Calculated properties

When rhombohedral C$_{2}$MoTi (space group R-3m) is calculated with PET-MAD-S 1.6 (machine-learned potential), the unit cell volume (hexagonal axes, Z = 3) is 122.4 Å³ and the volume per atom is 10.20 Å³.

When tetragonal MgNbSc$_{2}$ (space group P4/mmm) is calculated with r²SCAN, the conventional cell volume (4 atoms) is 88.04 Å³.

When triclinic BePSb$_{3}$Si$_{2}$Zn (space group P1) is calculated with PET-OMat-S (machine-learned potential), the cell volume is 193.3 Å³, the number of formula units Z is 1 and the volume per atom is 24.16 Å³.

When rhombohedral La$_{2}$PSb (space group R-3m) is calculated with r²SCAN, the cell volume V (hexagonal axes) is 377.2 Å³, the number of formula units Z is 3 and the volume per atom is 31.43 Å³.

We ran PET-OMat-S (machine-learned potential) on tetragonal Au$_{4}$Ba$_{2}$InSi$_{3}$ (space group P-4m2) and found that its cell volume V is 230.1 Å³ and its number of atoms in the cell is 10.

We ran r²SCAN on HfSiC2 (space group R3m) and found that its cell volume V (hexagonal axes) is 157.2 Å³ and its number of atoms in the cell is 12.

When monoclinic BrS$_{2}$SbSn (space group P2$_{1}$/m) is calculated with r2SCAN+rVV10, the cell volume (Z = 2) is 301.7 Å³ and the volume per atom is 30.17 Å³.

We ran r²SCAN on tetragonal ordered In$_{0.2}$Al$_{0.8}$Sb (space group I-4) and found that its unit-cell volume (20 atoms) is 609.4 Å³ and its volume per atom is 30.47 Å³.

We ran r2SCAN+rVV10 on monoclinic C$_{2}$Pr$_{2}$S (space group C2/m) and found that its unit cell volume (Z = 2) is 195.2 Å³.

When K2Cr5O10 (space group C2/m) is calculated with r2SCAN+U, the volume of the conventional unit cell is 384.9 Å³ and the number of formula units Z is 2.

When rhombohedral Be$_{2}$S$_{5}$Se$_{2}$Zn$_{5}$ (space group R3m) is calculated with GGA-PBEsol, the cell volume V (hexagonal axes) is 784.1 Å³ and the number of atoms in the cell is 42.

We ran r²SCAN on tetragonal Bi$_{2}$CdCs$_{2}$Sr (space group P-4m2) and found that its unit cell volume (Z = 1) is 263.4 Å³.

We ran Stillinger-Weber (force field) on rhombohedral Cd$_{2}$Hg$_{5}$S$_{7}$ (space group R3m) and found that its unit cell volume (hexagonal axes) is 1052 Å³ and its number of atoms in the cell is 42.

When hexagonal K$_{3}$Sb (space group P6$_{3}$/mmc) is calculated with DFT-LDA, the unit-cell volume (8 atoms) is 310.3 Å³ and the volume per atom is 38.79 Å³.

When NbTiMoS6 (space group P3m1) is calculated with HSE06+D3(BJ), the unit cell volume is 156.7 Å³ and the number of formula units Z is 1.

When Fe4Co2PdNi (space group Amm2) is calculated with EAM (force field) (remark: doubtful: it relaxed to a cell whose proportions differ from the given one's by over 8%), the unit cell volume is 189.8 Å³, the number of atoms in the cell is 16 and the volume per atom is 11.86 Å³.

When L21 Co$_{2}$FeSi is calculated with PET-OMATPES (a learned potential that was trained on r2SCAN), at its own relaxed structure and not DFT's, the volume of the unit cell is 175.5 Å³ and the number of formula units Z is 4.

We ran r²SCAN on rhombohedral Cl$_{5}$CsTl$_{4}$ (space group R-3m) and found that its cell volume V (hexagonal axes, Z = 3) is 1042 Å³.

We ran SG4 on tetragonal BiKSr (space group P4/nmm) and found that its unit cell volume (Z = 2) is 270.4 Å³.

When tetragonal ordered YIn$_{0.5}$Ga$_{0.5}$ (space group P4/mmm) is calculated with r²SCAN, the volume of the conventional unit cell (4 atoms) is 98.54 Å³.

When tetragonal Au$_{2}$InLu$_{2}$ (space group P4/mbm) is calculated with r²SCAN, the unit cell volume is 221.1 Å³, the number of atoms in the cell is 10 and the volume per atom is 22.11 Å³.

When trigonal Ca$_{3}$I$_{4}$Pt (space group P-3m1) is calculated with rev-vdW-DF2, the unit-cell volume (8 atoms) is 282.7 Å³.

When tetragonal Al$_{4}$CuP$_{7}$ (space group I4$_{1}$/a) is calculated with r2SCAN+rVV10, the unit cell volume is 961.0 Å³ and the number of formula units Z is 4.

When SiSn (space group C2) is calculated with HSE, the unit cell volume is 530.9 Å³ and the number of formula units Z is 10.

We ran WC on monoclinic Ba$_{2}$LaO$_{6}$Sb (space group C2/m) and found that its unit cell volume (20 atoms) is 323.5 Å³.

We ran DFT-LDA on fcc Pd and found that its cell volume V is 56.90 Å³ and its number of atoms in the cell is 4.

We ran r²SCAN on BaZn2Ga2 (space group I4/mmm) and found that its cell volume is 219.0 Å³ and its number of formula units Z is 2.

We ran r2SCAN+rVV10 on triclinic BBeH$_{2}$O$_{5}$Sb (space group P1) and found that its volume of the unit cell is 88.50 Å³ and its number of atoms in the cell is 10.

We ran r²SCAN on Ir5Bi (space group P4/nmm) and found that its unit cell volume is 199.2 Å³, its number of formula units Z is 2 and its volume per atom is 16.60 Å³.

We ran r2SCAN+D3(BJ)-ATM on tetragonal Al$_{2}$In$_{3}$Sb$_{5}$ (space group I-4m2) and found that its unit cell volume is 648.0 Å³ and its number of formula units Z is 2.

We ran r2SCAN+U on rhombohedral BiCrO$_{3}$ (space group R3m) and found that its volume of the unit cell (hexagonal axes) is 184.8 Å³, its number of formula units Z is 3 and its volume per atom is 12.32 Å³.

When monoclinic F$_{8}$MgY$_{2}$ (space group C2/m) is calculated with r²SCAN, the volume of the unit cell is 283.9 Å³, the number of formula units Z is 2 and the volume per atom is 12.91 Å³.